Calculated properties

tetragonal AgZnSn (I4/mmm, No. 139) | DFT (r2SCAN) | Fermi-level density of states g(EF) in the presence of SOC 0.27 per eV per atom
monoclinic Ca2Zn2Ga (C2/c, No. 15) | DFT (r2SCAN) | occupation n_3d per Zn atom 10 | centroid of the occupied Zn 3d PDOS (EF = 0) -7.44 eV | occupation n_4s per Ga atom 1.6 | centroid of the occupied Ga 4s PDOS (EF = 0) -6.18 eV | occupation n_4p per Ga atom 3.7 | centroid of the occupied Ga 4p PDOS (EF = 0) -2.02 eV
Sr3ZnTa2O9 (P-3m1) | DFT (r2SCAN) | mh* (ab plane) 0.97 m_e | c-axis hole mass mh,c 1.0 m_e
cubic Pb (elemental lead) (Im-3m, No. 229) | WC (remark: doubtful: the cell is unstable against strain in DFT) | c11 32.56 GPa | c12 54.39 GPa | c44 20.24 GPa
rhombohedral LaAg3Cl6 (R-3, No. 148) | hybrid DFT (HSE06) | computed band gap Eg 4.5 eV
Ba2ZnB6O12 (P-1) | DFT (r2SCAN) | vibrational contribution to the free energy at 50 K 107 meV/atom | vibrational contribution to the free energy at 100 K 105 meV/atom | vibrational contribution to the free energy at 200 K 96 meV/atom | vibrational contribution to the free energy at 298 K 81 meV/atom | vibrational contribution to the free energy at 600 K 6 meV/atom | vibrational contribution to the free energy at 1000 K -142 meV/atom
rhombohedral NaGa(CO3)2 (R-3, No. 148) | r2SCAN shifted to the HSE06 gap | refractive index in the long-wavelength limit 1.66 | electronic contribution to the dielectric constant 2.76 | index of refraction at 589 nm 1.68 | optical anisotropy Δn in the long-wavelength limit 0.202 | birefringence Δn at 589 nm 0.212 | Abbe number 60
CuGaSnSeS3 (Pc), P on S's site | the study of a defect (r2SCAN, against HSE06's band edges) | impurity formation energy for a Fermi level at the center of the band gap 1.31 eV
monoclinic La4YS7 (Cm, No. 8) | r2SCAN+rVV10 | electric field gradient Vzz at Y -1.44 ×10²¹ V/m² | EFG asymmetry parameter η at the Y site 0.86
rhombohedral Ba6Lu2Mo3O18 (R-3m, No. 166) | r2SCAN + SOC | valence-band spin splitting Δv 0.00 meV | spin-splitting parameter α of the valence band 0.00 eV Å | energy separation of the spin-split conduction bands 0.00 meV | spin-splitting strength α in the conduction band 0.00 eV Å
InGeAsS (P3m1) | r2SCAN and r2SCAN+rVV10 | electronic contribution to the dielectric constant 9.13 | lattice contribution to the static dielectric constant 1.70 | refr. index 3.02 | optical anisotropy Δn 0.338 | reflectance R (hν < Eg) 0.253 | electronic polarizability 17.6 Å³ per formula unit
tetragonal V5Ru4Rh (P4/mmm, No. 123) | DFT (r2SCAN) | position of the reflectivity dip 510 nm | minimum reflectance of the dip 55 %